{"formula": "Al2CoFe", "sg": "Pmma", "xc": "r2SCAN", "unscreened Drude plasma energy [eV]": 3.85, "smallest principal Drude plasma energy ħω_p [eV]": 3.13, "solar absorptance of an opaque sample [%]": 47, "visible light transmittance of a 10 nm film [%]": 28, "mean imaginary dielectric constant ε₂ due to interband transitions at wavelengths of 800 to 2500 nm": 26}
{"formula": "Y4GeSe3", "sg": "I4/mmm", "xc": "r2SCAN", "unscreened Drude plasma energy [eV]": 4.43, "smallest principal Drude plasma energy ħω_p [eV]": 3.88, "lowest bulk plasmon energy [eV]": 16.61, "solar absorptance of an opaque sample [%]": 56, "visible light transmittance of a 10 nm film [%]": 54, "spectral width of the hyperbolic regime [eV]": 0.00}
{"formula": "ordered Zr0.25Ti0.75", "sg": "Pmm2", "xc": "r2SCAN", "unscreened Drude plasma energy [eV]": 3.61, "smallest principal Drude plasma energy ħω_p [eV]": 3.55, "lowest bulk plasmon energy [eV]": 9.38, "plasmonic FOM (−Re ε/Im ε) at 633 nm": 0.03, "solar absorptance of an opaque sample [%]": 38, "visible light transmittance of a 10 nm film [%]": 16}
{"formula": "ScZr12In3", "sg": "P4/mmm", "xc": "r2SCAN", "unscreened Drude plasma energy [eV]": 2.68, "smallest principal Drude plasma energy ħω_p [eV]": 2.34, "lowest bulk plasmon energy [eV]": 15.78, "plasmonic FOM (−Re ε/Im ε) at 633 nm": 0.23, "solar absorptance of an opaque sample [%]": 38, "visible light transmittance of a 10 nm film [%]": 23}
{"formula": "IrPd5Zn6", "sg": "Cmmm", "xc": "r2SCAN", "unscreened Drude plasma energy [eV]": 5.63, "smallest principal Drude plasma energy ħω_p [eV]": 5.50, "plasmonic FOM (−Re ε/Im ε) at 633 nm": 0.27, "solar absorptance of an opaque sample [%]": 36, "visible light transmittance of a 10 nm film [%]": 31, "spectral width of the hyperbolic regime [eV]": 0.00}
{"formula": "AlC2Ti4Zn", "sg": "P-6m2", "xc": "r2SCAN", "unscreened Drude plasma energy [eV]": 3.94, "smallest principal Drude plasma energy ħω_p [eV]": 1.83, "lowest bulk plasmon energy [eV]": 16.38, "solar absorptance of an opaque sample [%]": 48, "visible light transmittance of a 10 nm film [%]": 33, "spectral width of the hyperbolic regime [eV]": 0.00}
{"formula": "Y5BiSe4", "sg": "C2/m", "xc": "r2SCAN+rVV10", "unscreened Drude plasma energy [eV]": 4.18, "smallest principal Drude plasma energy ħω_p [eV]": 3.56, "lowest bulk plasmon energy [eV]": 16.75, "plasmonic FOM (−Re ε/Im ε) at 633 nm": 0.17, "solar absorptance of an opaque sample [%]": 46, "visible light transmittance of a 10 nm film [%]": 68}
{"formula": "IrNb2Pd", "sg": "P4/mmm", "xc": "r2SCAN", "unscreened Drude plasma energy [eV]": 6.50, "smallest principal Drude plasma energy ħω_p [eV]": 5.44, "lowest bulk plasmon energy [eV]": 12.70, "plasmonic FOM (−Re ε/Im ε) at 633 nm": 0.20, "solar absorptance of an opaque sample [%]": 36, "visible light transmittance of a 10 nm film [%]": 16}
{"formula": "Al8MoRh2", "sg": "Immm", "xc": "r2SCAN", "unscreened Drude plasma energy [eV]": 2.91, "smallest principal Drude plasma energy ħω_p [eV]": 1.54, "lowest bulk plasmon energy [eV]": 18.45, "solar absorptance of an opaque sample [%]": 53, "visible light transmittance of a 10 nm film [%]": 27, "spectral width of the hyperbolic regime [eV]": 0.18}
{"formula": "Hf2MgNSc", "sg": "P4/mmm", "xc": "r2SCAN", "unscreened Drude plasma energy [eV]": 4.05, "smallest principal Drude plasma energy ħω_p [eV]": 3.97, "solar absorptance of an opaque sample [%]": 49, "visible light transmittance of a 10 nm film [%]": 26, "spectral width of the hyperbolic regime [eV]": 0.00}
{"formula": "Ag3Ca2Sn2", "sg": "C2/m", "xc": "r2SCAN", "unscreened Drude plasma energy [eV]": 3.86, "smallest principal Drude plasma energy ħω_p [eV]": 2.65, "lowest bulk plasmon energy [eV]": 11.45, "plasmonic FOM (−Re ε/Im ε) at 633 nm": 0.22, "solar absorptance of an opaque sample [%]": 42, "visible light transmittance of a 10 nm film [%]": 28}
{"formula": "Ba2Pd3PtSn4", "sg": "P-4m2", "xc": "r2SCAN", "unscreened Drude plasma energy [eV]": 4.37, "smallest principal Drude plasma energy ħω_p [eV]": 2.73, "lowest bulk plasmon energy [eV]": 11.35, "plasmonic FOM (−Re ε/Im ε) at 633 nm": 0.73, "solar absorptance of an opaque sample [%]": 37, "visible light transmittance of a 10 nm film [%]": 42}
{"formula": "Al3Cu4Mg", "sg": "P4/mmm", "xc": "r2SCAN", "unscreened Drude plasma energy [eV]": 6.93, "lowest bulk plasmon energy [eV]": 15.56, "plasmonic FOM (−Re ε/Im ε) at 633 nm": 0.30, "solar absorptance of an opaque sample [%]": 29, "visible light transmittance of a 10 nm film [%]": 11, "spectral width of the hyperbolic regime [eV]": 0.00}
{"formula": "AgGa5Sc6", "sg": "Cmmm", "xc": "r2SCAN", "unscreened Drude plasma energy [eV]": 2.62, "smallest principal Drude plasma energy ħω_p [eV]": 2.52, "lowest bulk plasmon energy [eV]": 13.89, "solar absorptance of an opaque sample [%]": 45, "visible light transmittance of a 10 nm film [%]": 21, "spectral width of the hyperbolic regime [eV]": 0.00}
{"formula": "Al2Sr3Zn9", "sg": "Immm", "xc": "r2SCAN", "unscreened Drude plasma energy [eV]": 4.08, "smallest principal Drude plasma energy ħω_p [eV]": 3.35, "lowest bulk plasmon energy [eV]": 11.53, "plasmonic FOM (−Re ε/Im ε) at 633 nm": 0.53, "solar absorptance of an opaque sample [%]": 31, "visible light transmittance of a 10 nm film [%]": 21}
{"formula": "Cu4MgY3", "sg": "R-3m", "xc": "r2SCAN", "unscreened Drude plasma energy [eV]": 4.17, "smallest principal Drude plasma energy ħω_p [eV]": 4.07, "lowest bulk plasmon energy [eV]": 12.35, "plasmonic FOM (−Re ε/Im ε) at 633 nm": 0.30, "solar absorptance of an opaque sample [%]": 37, "visible light transmittance of a 10 nm film [%]": 43}
{"formula": "Au4Cu15Pt", "sg": "P4/mmm", "xc": "r2SCAN", "unscreened Drude plasma energy [eV]": 6.50, "smallest principal Drude plasma energy ħω_p [eV]": 6.27, "plasmonic FOM (−Re ε/Im ε) at 633 nm": 1.0, "solar absorptance of an opaque sample [%]": 24, "visible light transmittance of a 10 nm film [%]": 35, "spectral width of the hyperbolic regime [eV]": 0.00}
{"formula": "C3Mo2P3Ti4", "sg": "C2/c", "xc": "r2SCAN", "unscreened Drude plasma energy [eV]": 2.79, "smallest principal Drude plasma energy ħω_p [eV]": 2.46, "lowest bulk plasmon energy [eV]": 21.78, "solar absorptance of an opaque sample [%]": 46, "visible light transmittance of a 10 nm film [%]": 23, "spectral width of the hyperbolic regime [eV]": 0.00}
{"formula": "Ta5NbRu4", "sg": "C2/m", "xc": "r2SCAN", "unscreened Drude plasma energy [eV]": 3.61, "smallest principal Drude plasma energy ħω_p [eV]": 2.92, "lowest bulk plasmon energy [eV]": 15.96, "solar absorptance of an opaque sample [%]": 38, "visible light transmittance of a 10 nm film [%]": 13, "spectral width of the hyperbolic regime [eV]": 0.00}
{"formula": "P5ScZr4", "sg": "I4/mmm", "xc": "r2SCAN", "unscreened Drude plasma energy [eV]": 5.77, "smallest principal Drude plasma energy ħω_p [eV]": 5.37, "lowest bulk plasmon energy [eV]": 18.54, "solar absorptance of an opaque sample [%]": 44, "visible light transmittance of a 10 nm film [%]": 43, "spectral width of the hyperbolic regime [eV]": 0.00}
{"formula": "LuCu6O8I", "sg": "Fm-3m", "xc": "r2SCAN", "unscreened Drude plasma energy [eV]": 1.64, "lowest bulk plasmon energy [eV]": 12.08, "solar absorptance of an opaque sample [%]": 72, "visible light transmittance of a 10 nm film [%]": 57, "mean imaginary dielectric constant ε₂ due to interband transitions at wavelengths of 800 to 2500 nm": 7.3}
{"formula": "Ba2PtAu", "sg": "P21/m", "xc": "r2SCAN", "unscreened Drude plasma energy [eV]": 3.73, "smallest principal Drude plasma energy ħω_p [eV]": 3.31, "lowest bulk plasmon energy [eV]": 8.32, "solar absorptance of an opaque sample [%]": 58, "visible light transmittance of a 10 nm film [%]": 37, "spectral width of the hyperbolic regime [eV]": 0.00}
{"formula": "Au3La4Rh", "sg": "Pmm2", "xc": "r2SCAN", "unscreened Drude plasma energy [eV]": 3.65, "smallest principal Drude plasma energy ħω_p [eV]": 2.71, "lowest bulk plasmon energy [eV]": 11.36, "plasmonic FOM (−Re ε/Im ε) at 633 nm": 0.30, "solar absorptance of an opaque sample [%]": 42, "visible light transmittance of a 10 nm film [%]": 35}
{"formula": "As2BaZr", "sg": "R3m", "xc": "r2SCAN+rVV10", "unscreened Drude plasma energy [eV]": 1.91, "smallest principal Drude plasma energy ħω_p [eV]": 1.48, "lowest bulk plasmon energy [eV]": 0.48, "transparency window width above the plasmon energy [eV]": 0.07, "solar absorptance of an opaque sample [%]": 61, "visible light transmittance of a 10 nm film [%]": 51}
{"formula": "CaPd4Sn12", "sg": "Im-3", "xc": "r2SCAN", "unscreened Drude plasma energy [eV]": 3.27, "lowest bulk plasmon energy [eV]": 13.07, "plasmonic FOM (−Re ε/Im ε) at 633 nm": 0.30, "solar absorptance of an opaque sample [%]": 30, "visible light transmittance of a 10 nm film [%]": 16, "mean imaginary dielectric constant ε₂ due to interband transitions at wavelengths of 800 to 2500 nm": 66}
{"formula": "Al5NiY3", "sg": "P-62m", "xc": "r2SCAN", "unscreened Drude plasma energy [eV]": 3.04, "smallest principal Drude plasma energy ħω_p [eV]": 2.69, "lowest bulk plasmon energy [eV]": 14.33, "plasmonic FOM (−Re ε/Im ε) at 633 nm": 0.02, "solar absorptance of an opaque sample [%]": 45, "visible light transmittance of a 10 nm film [%]": 23}